Computed values

* monoclinic HfO2 [P21/c], Al on Hf's site next to Al on Hf's site: HSE total magnetic moment in charge state 0 0 Bohr magnetons, total magnetic moment in charge state -2 0 Bohr magnetons